Computed values

At the r2SCAN meta-GGA level, PdH4 [I4/mmm] shows a magnetic moment per formula unit of 0.00 μB.